r2SCAN run on Eu3P6O6N8 (P-3) finished: unit cell volume = 277.4 Å³, number of formula units Z = 1
MACE-MPA-0 (machine-learned potential) run on sodium lithium yttrium phosphide NaLi2YP2 (P-3m1) finished: unit cell volume = 108.4 Å³, number of atoms in the cell = 6
r2SCAN run on tantalum germanide Ta2Ge (I4/mcm) finished: unit cell volume = 200.8 Å³, number of formula units Z = 4
vdW-DF-C09 run on Ta2Ni3Ir (R-3m) finished: unit cell volume (hexagonal axes) = 239.6 Å³, number of formula units Z = 3
PBEsol run on Cu2ClBr (R-3m) finished: unit cell volume (hexagonal axes) = 206.0 Å³, number of atoms in the cell = 12
PET-OMAD-S+D3(BJ) (machine-learned potential) run on barium tin sulfide Ba3SnS5 (I4/mcm) finished: unit cell volume (36 atoms) = 947.3 Å³
r2SCAN run on intermetallic Ni9AuPb2 (P4/mmm) finished: unit cell volume (12 atoms) = 156.4 Å³, volume per atom = 13.04 Å³
r2SCAN+rVV10 run on CaBi2Ta2O9 (Cmc21) finished: unit cell volume (56 atoms) = 734.7 Å³
r2SCAN run on BiInO3 (P-1) finished: unit cell volume = 294.6 Å³, number of atoms in the cell = 20
PBE run on zinc tin trioxide (R32) finished: unit cell volume (hexagonal axes, Z = 6) = 357.0 Å³
PBEsol run on pyrite-type rhodium diselenide (Pa-3) finished: unit cell volume (Z = 4) = 214.8 Å³, volume per atom = 17.90 Å³
PBEsol run on RbIrF6 (R-3m) finished: unit cell volume (hexagonal axes) = 401.1 Å³, number of atoms in the cell = 24
r2SCAN+D4 run on Sb9Te (R-3m) finished: unit cell volume (hexagonal axes, Z = 12) = 3743 Å³, volume per atom = 31.19 Å³
r2SCAN run on rhodium palladium indium boride Rh2PdInB (P4/mmm) finished: unit cell volume (Z = 1) = 70.55 Å³
MACE-MPA-0 (machine-learned potential) run on nickel palladium silicide NiPdSi (P4/nmm) finished: unit cell volume = 84.83 Å³, number of atoms in the cell = 6
r2SCAN+rVV10 run on CaSrICl3 (P2_1) finished: unit cell volume = 346.4 Å³, number of formula units Z = 2, volume per atom = 28.87 Å³
r2SCAN run on Zr2Mn2YLi3N6 (Cm) finished: unit cell volume (28 atoms) = 324.2 Å³
PBE run on ZnMg3Si4N8 (P1) finished: unit cell volume (16 atoms) = 172.3 Å³
r2SCAN+U run on sodium manganese oxide Na5Mn4O10 (P1) finished: unit cell volume (Z = 1) = 197.0 Å³, volume per atom = 10.37 Å³
MACE-MPA-0 (machine-learned potential) run on intermetallic ZrNb3 (Fm-3m) finished: unit cell volume = 311.0 Å³, number of formula units Z = 4
r2SCAN+U+rVV10 run on rubidium trichloromanganate (Pnma) finished: unit cell volume (20 atoms) = 509.6 Å³, volume per atom = 25.48 Å³
PBE+U run on lanthanum cobalt titanium oxide La3CoTiO8 (Cmcm) finished: unit cell volume (52 atoms) = 764.9 Å³, volume per atom = 14.71 Å³
r2SCAN run on Pb2Cs2Cl3IBr2 (Pmm2) finished: unit cell volume = 407.3 Å³, number of atoms in the cell = 10
r2SCANh run on CaTi2O4-type magnesium chromite finished: unit cell volume (28 atoms) = 259.6 Å³, volume per atom = 9.270 Å³
MS2 run on fluorite calcium difluoride finished: unit cell volume = 162.7 Å³, number of atoms in the cell = 12
PBE run on lutetium rhodium nickel germanide Lu2Rh2NiGe5 (Ibam) finished: unit cell volume = 693.2 Å³, number of atoms in the cell = 40
r2SCAN+rVV10 run on titanium molybdenum telluride TiMo2Te6 (Cm) finished: unit cell volume (Z = 2) = 468.7 Å³
PBE run on CdO (F-43m) finished: unit cell volume = 134.9 Å³, number of atoms in the cell = 8
r2SCAN run on LiY2CuSe4 (Pmn21) finished: unit cell volume = 385.3 Å³, number of atoms in the cell = 16, volume per atom = 24.08 Å³
r2SCANh run on GaTiTaO6 (P42nm) finished: unit cell volume (Z = 2) = 190.6 Å³
SevenNet-0 (machine-learned potential) run on potassium sodium nickel fluoride KNaNiF4 (I4mm) finished: unit cell volume = 205.7 Å³, number of formula units Z = 2, volume per atom = 14.69 Å³
PET-MAD-S 1.6 (machine-learned potential) run on barium titanium nitride BaTiN2 (I-42d) finished: unit cell volume = 271.5 Å³, number of atoms in the cell = 16, volume per atom = 16.97 Å³